{"compound": "Y2Cu2O2TeS", "space_group": "P4mm", "method": "DFT (r2SCAN)", "dNN(Y–O) [angstrom]": 2.24, "dNN(Cu–S) [angstrom]": 2.35, "dNN(Cu–Te) [angstrom]": 2.69}
{"compound": "Y5Ru2O12", "space_group": "C2/m, #12", "system": "absolute temperature 300 K", "method": "DFT (r2SCAN)", "frequency at 50% cumulative lattice thermal conductivity for 100 nm grains [cm⁻¹]": 93, "frequency at 90% cumulative lattice thermal conductivity for 100 nm grains [cm⁻¹]": 265}
{"compound": "Ca8AuAs5", "space_group": "I-4", "method": "r2SCAN+rVV10", "electron effective mass m* [m_0]": 1.90}
{"compound": "Sr3GaO", "space_group": "Pm-3m, #221", "method": "DFT (r2SCAN)", "DOS within ~0.2 eV of EF [states/eV per atom]": 0.893, "directionally averaged bare plasma frequency [eV]": 2.978, "direction-averaged resistivity scaling figure of merit (ρ0λ) [10⁻¹⁶ Ω m²]": 21.75}
{"compound": "CaNbSbO6", "space_group": "P-31c, #163", "method": "DFT (r2SCAN)", "Bader volume averaged over Ca sites [Å3]": 12.6, "Bader volume averaged over Nb sites [Å3]": 9.0, "Bader volume averaged over Sb sites [Å3]": 8.9, "Bader volume averaged over O sites [Å3]": 15.0}
{"compound": "BaIrSi3", "space_group": "I4mm", "method": "DFT (r2SCAN)", "volumetric mass density [g cm⁻³]": 7.09, "decomposition energy ΔEd (compound minus competing phases) [meV atom⁻¹]": 66, "energy of cohesion [eV/atom]": 5.19, "total density of states (TDOS) at EF [per eV per atom]": 0.34}
{"compound": "Ba3CrTa2O9", "space_group": "C2/m, #12", "method": "r2SCAN+U", "∂Eg/∂p [meV/GPa]": -77.0, "computed band-gap deformation potential dE_g/d ln V [eV]": 10.7, "computed volume deformation potential of the minimum direct band gap [eV]": 10.4, "d(log moment)/d(log volume)": 0.19, "bulk modulus −V(∂P/∂V) [GPa]": 138}
{"compound": "Mo5Ir3", "space_group": "Amm2, #38", "system": "(100) surface", "method": "DFT (r2SCAN)", "specific surface energy [J m⁻²]": 2.41}
{"compound": "DyNi4Si", "space_group": "Cmmm, #65", "method": "DFT (r2SCAN)", "electric field gradient (EFG) Vzz at silicon nuclei [×10²¹ V/m²]": 2.77, "asymmetry parameter η of the Si EFG tensor": 0.14}
{"compound": "Ta2Co", "space_group": "I4/mcm", "system": "at 600 K", "method": "DFT (r2SCAN)", "remark": "metallic, and in good metals electrons carry most of the heat; by r2SCAN, their part is 15 W/(m K) at 300 K; the lattice part leaves out scattering by electrons, so may be too high", "lattice thermal conductivity (kL) [W m-1 K-1]": 9.1, "phonon thermal conductivity of the isotopically pure crystal [W m-1 K-1]": 9.1, "lattice thermal conductivity at a grain size of 100 nm [W m-1 K-1]": 6.3, "lattice contribution to the thermal diffusivity [mm²/s]": 3.4, "volumetric heat capacity at constant volume [MJ/(m³ K)]": 2.67, "mode-heat-capacity-weighted average anharmonic linewidth as a percentage of frequency": 1.2}
{"compound": "TbNiGe2", "space_group": "Cmcm", "method": "DFT (r2SCAN)", "4p orbital population per Ge atom (occupied states)": 2.9, "band center ε_4p − EF of occupied Ge states [eV]": -3.66}
{"compound": "Rb2BaGeTe4", "space_group": "P212121, #19", "system": "temperature: 300", "method": "Boltzmann equation in PET-MAD, on a structure that the potential relaxed and DFT didn't", "average phonon linewidth-to-frequency ratio at 300 K from the Boltzmann transport equation with a machine-learned interatomic potential [%]": 8.11}
{"compound": "V2PdCu", "space_group": "P4/mmm, #123", "method": "DFT-PBEsol", "E_f [eV/atom]": -0.07}
{"compound": "antiperovskite Mg3BiN", "system": "point defect N_i", "method": "hybrid DFT (HSE06)", "charge-state transition level (0/-1) referenced to the VBM [eV]": 0.40, "charge-state transition level (0/-1) under the CBM [eV]": 0.86}
{"compound": "Ba3Sr2Pt2", "space_group": "C2/m", "method": "DFT (r2SCAN)", "computed band-gap energy (incl. SOC) [eV]": 0.00}
{"compound": "CsCu3S2", "space_group": "P-3m1", "method": "r2SCAN+rVV10 and r2SCAN", "vibrational frequency with the highest IR intensity [cm⁻¹]": 355, "integrated IR intensity (strongest peak) [km/mol]": 194, "sum of IR intensities [km/mol]": 339, "highest polar longitudinal optical phonon frequency [cm⁻¹]": 441}